When Ni diffusing interstitially in AlN (doubly positive, unpaired electrons: 2) is calculated with RPA+ on HSE06's orbitals (remark: this method missed its lab check), the migration barrier in the (0 0 1) plane is 2.03 eV.

We ran r2SCAN+rVV10 on Rb3BaCe2S6 (C2/m) and found that its density of states at the Fermi level is 0.91 per eV per atom.

When Vac_Ga in luzonite-type In₃GaAs₄ (P4̄3m) (in the growth that favours it most) is calculated with r2SCAN+rVV10 with HSE06 band edges (remark: further charges may be stable), the defect formation energy of the +3 charge state for EF at the valence band edge is 2.14 eV, the defect formation energy of the +2 charge state for EF at the valence band edge is 2.34 eV, the defect formation energy of the +1 charge state for EF at the valence band edge is 1.98 eV, the defect formation energy of the -1 charge state for EF at the valence band edge is 3.46 eV, the defect formation energy of the -2 charge state for EF at the valence band edge is 3.78 eV and the defect formation energy of the -3 charge state for EF at the valence band edge is 4.10 eV.

We ran r2SCAN on MnPt₅ (Cmmm) and found that its magnitude of the Mn spin magnetic moment with spin-orbit coupling is 4.06 μB, its magnitude of the Pt spin magnetic moment with spin-orbit coupling is 0.18 μB and its total spin magnetization with SOC is 4.95 μB per formula unit.

We ran r2SCAN+rVV10 on RaMg2Se3 (Immm) and found that its volume per atom is 26.9 Å³/atom.

When CaBe2Ge2-type GdIr₂Si₂ is calculated with r2SCAN, the L* is 74, the CIELAB a* is 3, the CIELAB b* is 2 and the CIELAB chroma is 4.

We ran PBEsol on Zr₂Co₃NiSi₄ (P4̄m2) and found that its mean density of states in a window of roughly ±0.2 eV centred on EF is 0.667 states/eV per atom, its degree of spin polarisation around EF is 7.29 %, its maximum local spin moment is 0.373 μB, its magnetocrystalline anisotropy K per atom (K > 0 for an easy axis) is 0.000 meV atom⁻¹, its volumetric magnetocrystalline anisotropy Kmc (positive for easy axis, negative for easy plane) is 0.006 MJ/m³ and its orbital contribution to the magnetic moment of the most magnetic element is 0.009 μB.

When AgGaSO (P1) (P1 order with 60% unlike pairs) is calculated with evGW@r2SCAN (remark: doubtful: a label or description may not fit the structure that was computed), the calculated band-gap energy is 2.11 eV.

We ran r2SCAN on HoMn₂Si₂ (I4/mmm) and found that its manganese electric field gradient (Vzz) is 0.82 ×10²¹ V/m², its EFG asymmetry (Mn) is 0.00, its Mn quadrupolar coupling constant CQ (absolute value) is 6.53 MHz, its highest pure quadrupole resonance frequency of manganese is 1.96 MHz, its silicon electric field gradient (Vzz) is 1.75 ×10²¹ V/m² and its EFG asymmetry (Si) is 0.00.

When Hf₂Sn (I4/mmm) is calculated with optB88-vdW, the mean density of states in a window of roughly ±0.2 eV centred on EF is 0.509 states/eV per atom and the Fermi velocity averaged over the Fermi surface is 3.333 10⁵ m/s.

When Ni(IO₃)₂·4H₂O (P2₁/c) is calculated with r2SCAN+rVV10, the me* at 15° from a is 2.2 m_0, the electron effective mass along b is 3.2 m_0 and the effective mass of electrons at an angle of 15° to the normal of the ab plane is 9.0 m_0.

When CuNiSbSe₃ (P2₁2₁2₁) is calculated with r2SCAN+SOC, the r2SCAN+SOC band gap is 0.33 eV.

We ran r2SCAN on Sc5Al (Cmmm) and found that its bulk modulus is 62 GPa.

We ran r2SCAN on Th7Ni3 (P63mc) and found that its shear modulus is 28.4 GPa, its Young modulus is 75.6 GPa, its Poisson's coefficient ν is 0.33, its theoretical density is 11.5 g cm⁻³, its bulk modulus of elasticity is 74.5 GPa and its universal anisotropy index A^U is 0.04.

We ran MS-PBEl on La2PdCu (P4/mmm) and found that its calculated band-gap energy is 0.00 eV.

When CsRb₂MgI₅ (Immm) is calculated with r2SCAN+D3(BJ)-ATM (remark: without LO-TO splitting), the maximum zone-center phonon frequency (no LO-TO splitting) is 216 1/cm.

When V2Mn3CoPb2 (R3m) is calculated with SG4 (remark: doubtful: the average over energy may be far from the value at the Fermi level itself, and can even change the other way), the mean density of states in a window of roughly ±0.2 eV centred on EF is 0.733 states/eV per atom.

When a film of P6₃/mmc C (0001) on Pm3̄m NbO (100) is calculated with r2SCAN+rVV10, the work of separation W_sep is 1.51 J/m2, the shortest interfacial contact distance is 2.39 Å and the contact potential difference is 0.924 eV.

When Cd3InCr8S16 (R3m) is calculated with r2SCAN, the mean net atomic charge of Cd from Bader analysis is 0.93 e, the mean net atomic charge of In from Bader analysis is 1.29 e, the mean net atomic charge of Cr from Bader analysis is 1.41 e and the mean net atomic charge of S from Bader analysis is -0.96 e.

When CdGeN₂ (Pna2₁) is calculated with r2SCAN, the B/G ratio is 2.15, the longitudinal wave velocity is 6.25 km s⁻¹, the S-wave velocity VS is 3.35 km s⁻¹, the average acoustic velocity is 3.74 km s⁻¹, the Debye temperature is 472 K and the glass limit of κ_lat is 1.3 W/(m K).

We ran HSE06 on SeOF2 (Pca21) and found that its calculated band-gap energy is 5.50 eV.

We ran evGW0@PBEsol on BaPd₂S₄ (P2₁/m) (+0.8% biaxial strain in the (001) plane) and found that its calculated direct gap Eg,dir is 1.851 eV.

When Ag₁₄ZnGe (Amm2) is calculated with r2SCAN, the minimum silver–zinc bond distance d_min is 2.85 Å, the minimum silver–germanium bond distance d_min is 2.86 Å and the closest Ag–Ag contact distance is 2.87 Å.

We ran HSE06 with spin-orbit coupling where it matters, over all directions on HfSn₂S₄ (Pnma) (carriers: electrons) and found that its conduction-band effective mass is 0.69 m_0.